First-principles data

monoclinic Ag2UO2F4 (space group C2/m) / r2SCAN meta-GGA / average volume of silver atoms by Bader partitioning 18.4 Å³ / average volume of uranium atoms by Bader partitioning 14.4 Å³ / average volume of oxygen atoms by Bader partitioning 13.1 Å³ / average volume of fluorine atoms by Bader partitioning 12.4 Å³
tetragonal WNi12In3 (space group P4/mmm) / r2SCAN meta-GGA / average volume of tungsten atoms by Bader partitioning 13.4 Å³ / average volume of nickel atoms by Bader partitioning 11.8 Å³ / average volume of indium atoms by Bader partitioning 14.1 Å³
tetragonal Ti3PtO (space group I4/mcm) / r2SCAN meta-GGA / average volume of titanium atoms by Bader partitioning 10.1 Å³ / average volume of platinum atoms by Bader partitioning 28.1 Å³ / average volume of oxygen atoms by Bader partitioning 9.5 Å³
monoclinic In3Sn (space group C2/m) / r2SCAN meta-GGA / average volume of indium atoms by Bader partitioning 26.0 Å³ / average volume of tin atoms by Bader partitioning 28.4 Å³